DFT results

CrWP₈ [C2, No. 5] was studied in DFT (PBEsol), where its unit-cell volume (Z = 2) equals 305.7 Å³.